| formula | space group | system | theory | remark | result |
|---|---|---|---|---|---|
| Ag₀.₃₁₂Cu₂.₆₈₈PS₄ | No. 31 | random solid solution | r2SCAN | - | cell volume per atom 17.6 Å3/atom |
| Y₂Cu₇Al₁₂ | No. 147 | - | r2SCAN | - | plasma frequency ωp 4.20 eV; Fermi velocity vF (rms) 5.97 ×10⁵ m/s; product of resistivity and mean free path 18.3 ×10⁻¹⁶ Ω m²; minimum unscreened plasma frequency 3.37 eV; ωp,max 5.50 eV; electrical resistivity times electron mean free path (ρ·λ) for transport along the best axis 11.8 ×10⁻¹⁶ Ω m² |
| CdZn₃S₄ | No. 215 | vacancy on the S sublattice (V_S) | r2SCAN with HSE06 band edges | further charges may be stable | zero-phonon line for hole capture in charge state +1 1.71 eV; dFC (hole capture, initial charge state +1) 1.13 eV; mean phonon energy ħω for hole capture at q = +1 14 meV; lower limit of the Huang-Rhys parameter for hole capture at q = +1 82.6; classical activation barrier to radiationless hole capture at a centre of charge +1 0.07 eV; PL band maximum ħω_max for radiative capture of a VBM hole in charge state +1 0.58 eV |
| YZr₃F₁₅ | No. 2 | - | r2SCAN | - | ΔE_hull 0.0 meV atom⁻¹; energy of cohesion 5.95 eV per atom; ρ 4.29 g/cm^3 |
| Ag3TeSe | R-3m | - | r2SCAN+rVV10 | - | Se 4p orbital occupancy per atom 4.7; EF-referenced center of mass of the occupied Se 4p partial DOS -3.53 eV |
| Ca2Pd9Bi | P4/mmm | - | r2SCAN | - | unscreened intraband plasma energy 3.35 eV; lowest principal unscreened plasma frequency 3.08 eV; Q_LSP (−ε′/ε″) at 633 nm 0.02; solar absorptivity of the opaque material 42 %; visible light transmittance of a 10 nm film 22 %; hyperbolic bandwidth 0.00 eV |
| P₂N₇H₁₂Br | No. 2 | - | r2SCAN+rVV10 | - | modulus of rigidity (G) 8.0 GPa; elastic modulus 20.7 GPa; negative ratio of transverse to axial strain 0.29; ρ 1.96 g/cm^3; B 14.7 GPa; Ranganathan–Ostoja-Starzewski anisotropy index 1.8 |
| I-4 Zr3Te(101) on P21/c Ag2SiS3(10-1) | - | - | r2SCAN+rVV10 with HSE06 band edges | this method failed a lab check: a barrier's change between two metals on one substrate | n-type barrier height 0.963 eV; p-type barrier height 1.54 eV |